DFT results

crystal	space group	case	method	remark	surface energy σ [J/m2]
(110)-oriented Ga2AlN3 surface	C2221, #20	d_slab = 8.5 Å	r2SCAN+D3(BJ)-ATM+SOC	doubtful: it includes the strain energy of another functional's geometry	3.86
(130)-oriented monoclinic 6H-perovskite Ba3CaIr2O9 surface	-	outermost layer 3 O, subsurface Ba3CaIr2O3	r²SCAN	-	0.99
(010)-oriented WTi2VC4 surface	C2/m, #12	d_slab = 6.0 Å	PET-OMAD-S (machine-learned potential)	-	3.41
(110)-oriented ErGa surface	Cmcm, #63	outermost layer Er, subsurface Ga	r²SCAN	-	1.65
(010)-oriented PtCuBe2 surface	P21, #4	-	r²SCAN	-	1.72
(01-1)-oriented Cs6TlPb5Br18 surface	P-1, #2	-	r2SCAN+rVV10	perhaps lowered by a distortion	0.25
(10-1)-oriented Ba2W3O10 surface	C2/m, #12	-	r2SCAN+rVV10	-	1.03
(10-10)-oriented La3TiBi5 surface	P63/mcm, #193	outermost layer La, subsurface Bi	r2SCAN+rVV10	-	0.70
MnFeSi2	P21	(101) surface	r²SCAN	-	1.93
(321)-oriented Nb12RhGe3 surface	Fm-3, #202	-	r²SCAN	-	2.29
(311)-oriented Ca2Y2O5 surface	Cmce, #64	-	r²SCAN	perhaps lowered by a distortion	1.28
(111)-oriented BaSn2O5 surface	Pbam, #55	-	r²SCAN	-	1.13